Simulation summary

When Sc₅Ge₃ (space group P6₃/mcm) is calculated with BLYP, the cell volume V is 335.8 Å³ and the number of formula units Z is 2.
When Li₃Mn₂O₅ (space group P1̄) is calculated with r2SCAN+U, the cell volume V is 171.0 Å³ and the number of atoms in the cell is 20.
When BaVSbO₆ (space group P312) is calculated with PBEsol, the cell volume V is 132.3 Å³ and the number of formula units Z is 1.
We ran PBE on BiInN2 (space group R-3m) and found that its cell volume V (hexagonal axes) is 181.3 Å³, its number of formula units Z is 3 and its volume per atom is 15.11 Å³.
We ran PBEsol on vacancy-ordered double perovskite K₂SnBr₆ (space group Fm3̄m) and found that its cell volume V is 1166 Å³ and its number of formula units Z is 4.
When Ca₂CrVO₆ (space group P2₁/c) is calculated with PBE, the cell volume V (20 atoms) is 215.6 Å³.
We ran revPBE+D3 on WAl₄ (space group Cm) and found that its cell volume V is 460.8 Å³ and its number of formula units Z is 6.
When Nb₂Si₃C₅ (space group R3m) is calculated with PET-OMAD-S (machine-learned potential), the cell volume V (hexagonal axes) is 353.8 Å³ and the number of formula units Z is 3.
When rock-salt CdS (space group Fm3̄m) is calculated with PBEsol, the cell volume V (8 atoms) is 157.9 Å³ and the volume per atom is 19.74 Å³.
When CaLaYZn (space group I4/mmm) is calculated with HSE06, the cell volume V (Z = 4) is 523.4 Å³.
When Co₂Al₃ (space group P3̄m1) is calculated with EAM (force field), the cell volume V (Z = 1) is 77.43 Å³.
We ran r2SCAN on NaAg₂PS₄ (space group I4̄2m) and found that its cell volume V is 359.4 Å³ and its number of atoms in the cell is 16.
We ran PET-OMAD-S (machine-learned potential) on TaW₂ (space group P2₁/m) and found that its cell volume V (Z = 2) is 97.65 Å³.
When FeThBr₆ (space group C2/c) is calculated with r2SCAN+U, the cell volume V is 1113 Å³ and the number of formula units Z is 4.
We ran PET-OMAD-S (machine-learned potential) on GaTaC₂ (space group P3m1) and found that its cell volume V is 160.6 Å³ and its number of formula units Z is 3.
When SrSnO₂ (space group Pmmn) is calculated with HSE06+D3, the cell volume V (Z = 2) is 159.4 Å³.
When Li₃Cl₂Br (space group P6̄m2) is calculated with revPBE+D3(BJ), the cell volume V is 104.0 Å³ and the number of atoms in the cell is 6.
We ran r2SCAN+rVV10 on La₄BiSb₃ (space group I4/mmm) and found that its cell volume V is 563.2 Å³ and its number of atoms in the cell is 16.
We ran PBEsol on NaSe (space group P1̄) and found that its cell volume V (4 atoms) is 107.4 Å³.
When Bi₂Sn₂O₇ (space group C2/m) is calculated with MACE-MPA-0 (machine-learned potential), the cell volume V (22 atoms) is 390.5 Å³.
When IrRu₃ (space group Cmmm) is calculated with r2SCAN, the cell volume V (Z = 2) is 109.6 Å³.
When CaPb₃Ge₂O₈ (space group C2) is calculated with HSE06, the cell volume V is 434.2 Å³, the number of formula units Z is 2 and the volume per atom is 15.51 Å³.
We ran PBEsol on K₂SeS (space group P6₃mc) and found that its cell volume V (8 atoms) is 248.1 Å³.
When Sc3TlO (space group Pm-3m) is calculated with LAK, the cell volume V (5 atoms) is 91.22 Å³ and the volume per atom is 18.24 Å³.